compound & space group & case & method & remark & result \\
\hline
TaCuRb2Se4 & Fddd & N(Se) center & r2SCAN+rVV10 with HSE06 band edges & further charges may be stable & zero phonon line (electron capture at charge 0) 1.67 eV; relaxation energy (electron capture at charge 0) 0.32 eV; mean phonon energy (electron capture at charge 0) 36 meV; classical barrier to nonradiative capture (electron capture at charge 0) 1.44 eV; emission peak if radiative (electron capture at charge 0) 1.35 eV; emission width at 300 K (electron capture at charge 0) 0.32 eV \\
Bi2Sr2O2Se3 & C2/m & Sn(Bi) center & r2SCAN with HSE06 band edges & further charges may be stable & zero phonon line (electron capture at charge 0) 1.27 eV; relaxation energy (electron capture at charge 0) 0.47 eV; mean phonon energy (electron capture at charge 0) 24 meV; lower bound on the Huang Rhys factor (electron capture at charge 0) 19.8; classical barrier to nonradiative capture (electron capture at charge 0) 0.34 eV; emission peak if radiative (electron capture at charge 0) 0.80 eV \\
smithsonite (ZnCO3) & R-3c & N on O's site & r2SCAN with HSE06 band edges & - & zero phonon line (electron capture at charge 0) 3.34 eV; relaxation energy (electron capture at charge 0) 1.26 eV; mean phonon energy (electron capture at charge 0) 102 meV; lower bound on the Huang Rhys factor (electron capture at charge 0) 12.4; classical barrier to nonradiative capture (electron capture at charge 0) 0.86 eV; emission peak if radiative (electron capture at charge 0) 2.08 eV \\
Ca8SrAs6 & R-3 & As(i) center & r2SCAN+rVV10 with HSE06 band edges & - & zero phonon line (electron capture at charge 0) 1.29 eV; relaxation energy (electron capture at charge 0) 0.29 eV; mean phonon energy (electron capture at charge 0) 23 meV; lower bound on the Huang Rhys factor (electron capture at charge 0) 12.9; classical barrier to nonradiative capture (electron capture at charge 0) 0.85 eV; emission peak if radiative (electron capture at charge 0) 1.00 eV \\
columbite-type V2ZnO6 & - & Ni(Zn) center & r2SCAN with HSE06 band edges & - & zero phonon line (electron capture at charge +1) 2.47 eV; relaxation energy (electron capture at charge +1) 0.57 eV; mean phonon energy (electron capture at charge +1) 83 meV; lower bound on the Huang Rhys factor (electron capture at charge +1) 6.9; classical barrier to nonradiative capture (electron capture at charge +1) 1.60 eV; emission peak if radiative (electron capture at charge +1) 1.91 eV \\
chalcopyrite BeSiAs2 & - & Cr(Be) center & r2SCAN with HSE06 band edges & - & zero phonon line (electron capture at charge +1) 1.17 eV; relaxation energy (electron capture at charge +1) 0.11 eV; mean phonon energy (electron capture at charge +1) 36 meV; lower bound on the Huang Rhys factor (electron capture at charge +1) 3.1; classical barrier to nonradiative capture (electron capture at charge +1) 2.55 eV; emission peak if radiative (electron capture at charge +1) 1.06 eV \\
zincblende GeSi & - & Pt(Ge) center & r2SCAN with HSE06 band edges & - & zero phonon line (hole capture at charge -1) 0.75 eV; relaxation energy (hole capture at charge -1) 0.13 eV; mean phonon energy (hole capture at charge -1) 34 meV; lower bound on the Huang Rhys factor (hole capture at charge -1) 3.8; classical barrier to nonradiative capture (hole capture at charge -1) 0.75 eV; emission peak if radiative (hole capture at charge -1) 0.62 eV \\
Zr3SiO8 & I-42m & F on O's site, site 8i at 0.19 0.19 0.16 & r2SCAN with HSE06 band edges & further charges may be stable & zero phonon line (hole capture at charge 0) 4.80 eV; relaxation energy (hole capture at charge 0) 0.84 eV; mean phonon energy (hole capture at charge 0) 77 meV; lower bound on the Huang Rhys factor (hole capture at charge 0) 11.0; classical barrier to nonradiative capture (hole capture at charge 0) 4.67 eV; emission peak if radiative (hole capture at charge 0) 3.96 eV \\